AM05 predicts that BiNiO2S in P4mm has a net moment of 0.00 μB per formula unit. hybrid DFT (HSE06) predicts that La17LuSc6O36 in P1, triclinic has a net moment of 0.00 μB per formula unit.